Calculations on boron trichloride (BCl3) (space group P6_3/m) with r²SCAN+rVV10 yield a nearest neighbours (B–Cl) of 1.74 Å. With DFT (r2SCAN), we obtain for Ba2Ag5Ga4 (space group Fmmm) a nearest neighbours (Ag–Ga) of 2.63 Å and a nearest neighbours (Ba–Ga) of 3.44 Å. Calculations on Ni3PdCu (space group C2/m) with DFT (r2SCAN) yield a nearest neighbours (Cu–Cu) of 2.43 Å, a nearest neighbours (Ni–Ni) of 2.43 Å and a nearest neighbours (Ni–Pd) of 2.52 Å. With r²SCAN+rVV10, we obtain for Ta2NbTe4Se2 (space group P3m1) a nearest neighbours (Nb–Se) of 2.64 Å and a nearest neighbours (Ta–Te) of 2.78 Å.